DFT results

Mo2NbV in #216 / HSE06 / DOS near EF (about ±0.2 eV): 0.654 states/eV per atom / average vF: 7.014 10⁵ m/s / Voigt–Reuss–Hill shear modulus: 45.85 GPa / E_Hill: 129.4 GPa / C11: 399.8 GPa / C12: 165.0 GPa
Al2CoCu in #123 / LDA+SOC / DOS near EF (about ±0.2 eV): 0.519 states/eV per atom
BaGa2PbZn in #44 / PBEsol / DOS near EF (about ±0.2 eV): 0.311 states/eV per atom / Voigt–Reuss–Hill shear modulus: 24.29 GPa / E_Hill: 62.27 GPa / Poisson's ratio (Voigt–Reuss–Hill average): 0.282 / longitudinal acoustic velocity (polycrystalline average): 3.264 km s⁻¹ / aggregate shear-wave velocity VS: 1.800 km s⁻¹
L12 FePd3 in #221, pressurized to 5 GPa / r2SCAN / DOS near EF (about ±0.2 eV): 0.560 states/eV per atom / average vF: 4.099 10⁵ m/s / spin polarisation in the vicinity of the Fermi level: -44.55 % / largest local spin magnetic moment μ_spin: 3.554 μB; vs expt.: FePd3 (AuCu3 type, Pm-3m) at ambient pressure: ordered moment = 2.73 μB (for Fe, literature value, atomic order possibly incomplete)
AgCu2GaTe4 in #121, ε_biax = +2% in the (001) plane / r2SCAN / DOS near EF (about ±0.2 eV): 0.592 states/eV per atom / elastic strain energy: 3.099 meV atom⁻¹ / avg. in-plane stress (+ = tension): 0.954 GPa
As2Ni3Sb2 in #14, (010) slab, thickness t = 15.9 Å / PBEsol / DOS near EF (about ±0.2 eV): 0.560 states/eV per atom
Ni3Sr2 in #164, (10-10) slab, thickness t = 10.5 Å / PBEsol (remark: doubtful: the cells may be in different spin or electronic states, so their differences needn't come from the stated change) / DOS near EF (about ±0.2 eV): 1.219 states/eV per atom
PtIr3Al4 in Im-3m / HSE06 / DOS near EF (about ±0.2 eV): 0.359 states/eV per atom
V5Ir in Cmmm / r2SCAN / DOS near EF (about ±0.2 eV): 0.732 states/eV per atom
fluorite-type LaH2 in Fm-3m, +3% biaxial strain in the (110) plane / MS-PBEl / DOS near EF (about ±0.2 eV): 0.319 states/eV per atom / average vF: 5.149 10⁵ m/s / elastic strain energy: 10.62 meV atom⁻¹ / avg. in-plane stress (+ = tension): 3.716 GPa
Cu3Sn in #194, under +2.25% shear between [1-100] and [11-20] / PBEsol / DOS near EF (about ±0.2 eV): 0.283 states/eV per atom / elastic strain energy: 0.336 meV atom⁻¹ / τ: 0.450 GPa
Cr4Mo3V2 in #164 / HSE06 / DOS near EF (about ±0.2 eV): 0.388 states/eV per atom
Fe2MnPt3 in #123 / LDA (remark: not the ground state) / DOS near EF (about ±0.2 eV): 1.079 states/eV per atom / spin polarisation in the vicinity of the Fermi level: -31.78 % / largest local spin magnetic moment μ_spin: 3.551 μB
TiRuSi in P-62m, on the lattice of TiCoSi / HSE06 / DOS near EF (about ±0.2 eV): 0.344 states/eV per atom
CrHf2Mn in #225, -1% axial strain in the [111] direction / r2SCAN / DOS near EF (about ±0.2 eV): 0.589 states/eV per atom / average vF: 3.515 10⁵ m/s / spin polarisation in the vicinity of the Fermi level: -73.07 % / largest local spin magnetic moment μ_spin: 2.863 μB / elastic strain energy: 0.865 meV atom⁻¹ / uniaxial stress (+ tensile, − compressive): -1.664 GPa
Ca3Ni2Sr2 in #12 / optB86b-vdW / DOS near EF (about ±0.2 eV): 0.555 states/eV per atom
Ag5Al3 in #123 / HSE06 / DOS near EF (about ±0.2 eV): 0.217 states/eV per atom
Al2CaZn2 in #139, (100) slab, thickness t = 8.2 Å / HISS (remark: doubtful) / DOS near EF (about ±0.2 eV): 0.371 states/eV per atom
AgCa2Cd in #225, using the Ca2AgIn cell parameters / r2SCAN / DOS near EF (about ±0.2 eV): 0.760 states/eV per atom / average vF: 6.342 10⁵ m/s / unscreened plasma energy averaged over polarisation directions: 6.165 eV / mean ρ0 × λ over crystal directions: 10.36 10⁻¹⁶ Ω m²
Ba2InMg6 in #12, (100) slab, thickness t = 10.6 Å / optB88-vdW (remark: doubtful) / DOS near EF (about ±0.2 eV): 0.690 states/eV per atom
Cr3FeMo2 in #166, under uniaxial strain of +3% in the [11-20] direction, other dimensions fixed / PBEsol / DOS near EF (about ±0.2 eV): 1.552 states/eV per atom / elastic strain energy: 14.41 meV atom⁻¹ / uniaxial stress (+ tensile, − compressive): 11.74 GPa
GePdTi in #187, (11-20) slab, thickness t = 6.4 Å / r2SCAN+rVV10 / DOS near EF (about ±0.2 eV): 0.720 states/eV per atom
RhAu8 in I4/mmm / HSE06 / DOS near EF (about ±0.2 eV): 0.337 states/eV per atom
N4Ti3W in #25 / PBEsol / DOS near EF (about ±0.2 eV): 0.517 states/eV per atom / spin polarisation in the vicinity of the Fermi level: -18.47 % / Voigt–Reuss–Hill shear modulus: 211.4 GPa / E_Hill: 514.5 GPa / largest local spin magnetic moment μ_spin: 0.363 μB / Poisson's ratio (Voigt–Reuss–Hill average): 0.217